Computed values

| Crystal | Space group | Case | Theory | Remark | ΔE_f [eV] |
|---|---|---|---|---|---|
| Ni3Sn-type MoRh3 | - | neutral missing Rh atom, 24-atom simulation cell, Mo-rich chemical potentials | PET-MAD-S 1.6 (machine-learned potential) | - | 2.08 |
| HfZrTi2O8 | Pmm2 | neutral Zr interstitial, 24-atom cell, from the pure elements | SevenNet-l3i5 (machine-learned potential) | - | 2.08 |
| ordered Hf0.75Zr0.25C | Pmmm | neutral missing Hf atom (site 1 of 2), 32-atom supercell, referenced to the pure elements | PET-OMAD-S (machine-learned potential) | - | 9.26 |
| Pt3NiAl4 | R3 | neutral missing Ni atom, biaxially strained by -0.5% in the (0001) plane ({111} in cubic notation), cell of 32 atoms, elemental reference states | DFT (r2SCAN) | doubtful: it includes the strain energy of another functional's geometry | 1.08 |
| Sn3Ge4Si5 | P3m1 | neutral missing Si atom (site 2 of 5), 36-atom supercell, referenced to the pure elements | optB88-vdW | doubtful: it includes the strain energy of another functional's geometry | 0.40 |
| γ-LiAlO2 | - | neutral missing Al atom, 32-atom supercell, referenced to the pure elements | DFT (PBEsol) | - | 13.16 |
| MgNiH2 | P4/mmm | neutral Mg vacancy, under +1% of biaxial strain in the (001) plane (on the ordered crystal's own axes), 32-atom cell, from the pure elements | MACE-MPA-0 (machine-learned potential) | - | 0.96 |
| ordered PbS0.5Se0.5 | R-3m | neutral missing Se atom, 28-atom supercell, referenced to the pure elements | DFT (PBE) | - | 2.20 |
| InGaAlAs3 | Cm | neutral antisite In on the Al sublattice (site 2 of 2), 36-atom supercell, referenced to the pure elements | r2SCAN+D3(BJ)-ATM | - | 0.58 |
| Pb3ZrTi2O9 | Pmm2 | neutral O vacancy (site 5 of 6), 30-atom cell, from the pure elements | DFT (PBE) | - | 5.19 |
| ordered InP0.5Sb0.5 | R3m | neutral antisite Sb on the P sublattice, 28-atom supercell, referenced to the pure elements | DFT (PBE) | doubtful: it includes the strain energy of another functional's geometry | 0.39 |
| Pd2BiSb | P-6m2 | neutral missing Sb atom, 32-atom supercell, referenced to the pure elements | DFT (r2SCAN) | doubtful: it includes the strain energy of another functional's geometry | 1.75 |
| Hf2CuAl3 | R-3m | neutral antisite Al on the Cu sublattice, 24-atom supercell, referenced to the pure elements | DFT (PBE) | - | -0.31 |
| ordered In0.5Ga0.5P0.5As0.5 | Pmm2 | neutral missing As atom, 32-atom supercell, referenced to the pure elements | r2SCAN+D3(BJ)-ATM | doubtful: it includes the strain energy of another functional's geometry | 3.00 |
| wurtzite AlP | P63mc | neutral missing P atom, 36-atom simulation cell, Al-rich chemical potentials | DFT (PBEsol) | - | 2.85 |
| wurtzite ZnSe | P63mc | neutral Zn vacancy, 36-atom cell, Se-rich | PBE+D3 | doubtful: it includes the strain energy of another functional's geometry | 1.87 |